## antiperovskite CNi₃Zn
GGA-PBE results
volume of the unit cell: 53.66 Å³
number of formula units Z: 1

## rhombohedral GaIn₃O₆ (No. 146)
SevenNet-l3i5 (machine-learned potential) results
volume of the unit cell (hexagonal axes): 372.0 Å³
number of atoms in the cell: 30
volume per atom: 12.40 Å³

## MgZnO2 (P3m1)
LDA results
volume of the unit cell (4 atoms): 45.36 Å³

## sillimanite (Al₂O₅Si)
PET-MAD-S 1.6 (machine-learned potential) results
volume of the unit cell: 332.7 Å³
number of formula units Z: 4

## cubic Ge₃Ru₈SnTi₄ (No. 221)
GGA-PBEsol results
volume of the unit cell: 223.4 Å³
number of formula units Z: 1
volume per atom: 13.96 Å³

## rhombohedral Ba₂LaO₆Ta (No. 148)
GGA-PBE results
volume of the unit cell (hexagonal axes, 30 atoms): 497.0 Å³

## NaLi2Se2S7 (Imm2)
HSE results
volume of the unit cell (24 atoms): 521.7 Å³

## tetragonal STl (No. 140)
SevenNet-l3i5 (machine-learned potential) results
volume of the unit cell (16 atoms): 444.5 Å³

## GaAl2As3 (P3m1)
PET-OMat-S+D3(BJ) (machine-learned potential) results
volume of the unit cell (12 atoms): 273.9 Å³

## orthorhombic GeO₄Sn (No. 30)
GGA-PBE results
volume of the unit cell: 131.5 Å³
number of atoms in the cell: 12

## trigonal Mo₅N₃W (No. 156)
GGA-PBEsol results
volume of the unit cell (9 atoms): 106.0 Å³

## orthorhombic C₅Ta₂W₃ (No. 38)
r²SCAN results
volume of the unit cell: 216.4 Å³
number of formula units Z: 2

## rhombohedral K₄Te₃ (No. 166)
r²SCAN+rVV10 results
volume of the unit cell (hexagonal axes): 889.6 Å³
number of atoms in the cell: 21

## trigonal AsO₈PTl₆ (No. 143)
HSE results
volume of the unit cell (16 atoms): 360.7 Å³
volume per atom: 22.55 Å³

## orthorhombic Al₂BCoO₆ (No. 62)
r²SCAN+U results
volume of the unit cell (Z = 4): 345.2 Å³
volume per atom: 8.630 Å³

## monoclinic Cr₂OSe₄Si (No. 12)
r²SCAN+rVV10 results
volume of the unit cell: 1370 Å³
number of atoms in the cell: 64